Computed values

According to EAM (force field), triclinic Pt$_6$Ag$_3$AuCu$_4$ in P1 has a conventional cell volume (Z = 1) of 198.4 Å³.